DFT results

PbThF8 in P-4 by r2SCAN+rVV10 → volume of the conventional unit cell (Z = 1) 125.3 Å³
tetragonal Sr<sub>4</sub>Cl<sub>3</sub>FAt<sub>4</sub> in I-42m by PET-MAD-S 1.6+D3(BJ) (machine-learned potential) → volume of the conventional unit cell 767.0 Å³, number of formula units Z 2